Calculated properties

| formula | symmetry | system | method | formation energy with Fermi level in mid gap [eV] |
|---|---|---|---|---|
| Cs5Nb2S4Cl9 | Immm | Br on Cl's site, site 2b at 0 0.5 0.5, in the growth that favours it most | r²SCAN+rVV10 with HSE06 band edges | 0.17 |